First-principles data

* Al2VO5 [C2/c]: r2SCAN+U+rVV10 mass density 4.20 g/cm3, signed distance to the hull of all other phases (positive above) 37 meV/atom
* 4H-carborundum, substitutional phosphorus on the carbon site paired with substitutional vanadium on the silicon site: r2SCAN minimum computed energy of the pair at 3.15 Å relative to the pair at its shortest separation (total charge +2) 0.60 eV, minimum computed energy of the pair at 3.61 Å relative to the pair at its shortest separation (total charge +2) 0.64 eV, minimum computed energy of the pair at 4.4 Å relative to the pair at its shortest separation (total charge +2) 0.58 eV